First-principles data

DFT (r2SCAN) gives Hf₂ZnN (Cmcm, #63) a resistivity times mean free path along worst axis of 32.9 ×10⁻¹⁶ Ω m².
DFT (r2SCAN) gives Ag₂RhF₅ (Cmcm, #63) a strongest infrared line of 489 cm-1, a strongest infrared line's intensity of 579 km/mol, a total infrared intensity of 1733 km/mol and a highest polar longitudinal frequency of 565 cm-1.
DFT (r2SCAN) gives Ti4Cu3Ga2 (C2/m) a states at the Fermi level per eV per atom of its element (Ti 3d) of 0.68, a states at the Fermi level per eV per atom of its element (Cu 3d) of 0.097, a states at the Fermi level per eV per atom of its element (Ga 4s) of 0.007 and a states at the Fermi level per eV per atom of its element (Ga 4p) of 0.18.
PET-MAD-S 1.6 (machine-learned potential) predicts that LiPbF₃ (R3m, #160) (remark: without LO-TO splitting) has a top optical phonon of 416 cm-1.
r²SCAN+rVV10 predicts that hexagonal MnAs(101̄1) on a hexagonal Hf(0001) substrate has a work of separation of 3.42 J/m², a shortest distance across of 2.56 Å and a contact potential of 0.27 eV.
DFT (r2SCAN) gives Ta₄WRe (P4/mmm, #123) a theoretical band gap of 0.00 eV.
DFT (r2SCAN) gives Rb2Au3Sb4 (Fmmm) a volume of 33.0 Å³/atom.
DFT (r2SCAN) gives NaSr₂SbO (P4/mmm, #123) a mean electron mass of 0.18 m_e.